Within PET-OMAD-S (machine-learned potential), InN4Sc3 (space group Pmmn, orthorhombic) is found to have a conventional cell volume of 184.0 Å³ and a number of formula units Z of 2.
CrGa6Ti11 (space group P-31m, trigonal) was studied in r2SCAN, where its conventional cell volume equals 284.4 Å³, its number of formula units Z equals 1 and its volume per atom equals 15.80 Å³.
AlCuTb (space group Imma, orthorhombic) was studied in r2SCAN, where its conventional cell volume equals 219.5 Å³ and its number of atoms in the cell equals 12.
Al2As2PSb (space group Cm, monoclinic) was studied in PET-OMat-S (machine-learned potential), where its conventional cell volume equals 310.9 Å³, its number of formula units Z equals 2 and its volume per atom equals 25.91 Å³.
Br6Cs2KMo (space group Fm-3m, cubic) was studied in r2SCAN, where its conventional cell volume equals 1487 Å³ and its number of atoms in the cell equals 40.
Ti2ZrMo2 (space group R-3m) was studied in r2SCAN, where its conventional cell volume (hexagonal axes, Z = 3) equals 261.3 Å³.
Within MACE-MPA-0 (machine-learned potential), Pd4Ni2Sn3 (space group Amm2) is found to have a conventional cell volume (18 atoms) of 294.6 Å³.
pyrite CuS2 was studied in PET-OMat-S (machine-learned potential), where its conventional cell volume equals 196.2 Å³ and its number of atoms in the cell equals 12.